Within r²SCAN, Cu2 Ge1 (Pnma, no. 62) is found to have a volume of 13.2 Å³ per atom.
ordered RbAu₃Sn₀.₅Si₀.₅ (R3m, no. 160) was studied in SevenNet-0 (machine-learned potential), where its volume equals 26.6 Å³ per atom.
Ca4 Co1 Hf5 O28 Sb1 Ti5 (P1, no. 1) was studied in r2SCAN+rVV10, where its volume equals 11.5 Å³ per atom.
Co2 Gd3 Ge3 (Cmcm, no. 63) was studied in r²SCAN, where its volume equals 19.6 Å³ per atom.
Within r²SCAN, Au3 Cu2 Pd7 (Fmmm, no. 69) is found to have a volume of 15.1 Å³ per atom.
Within r²SCAN, Nb2 Pd9 Zr1 (I4/mmm, no. 139) is found to have a volume of 15.5 Å³ per atom.
Within r2SCAN+rVV10, In5 S4 Sc1 (P2₁/m, no. 11) is found to have a volume of 25.9 Å³ per atom.
Within PET-OMAD-S (machine-learned potential), Pb2GeSi7 (Imm2) is found to have a volume of 23.6 Å³ per atom.